Calculated properties

compound & symmetry & method & result \\
\hline
Mg2ZrSnO6 & R3 & r2SCAN & elastic modulus c$_{11}$ 307 GPa; elastic modulus c$_{12}$ 124 GPa; elastic modulus c$_{13}$ 102 GPa; elastic modulus c$_{33}$ 269 GPa; elastic modulus c$_{44}$ 99.6 GPa; elastic modulus c$_{14}$ 3.6 GPa \\
Hf$_4$AlN$_2$Te & #187 & LDA & mean density of states in a window of roughly ±0.2 eV centred on E$_F$ 0.389 states/eV per atom \\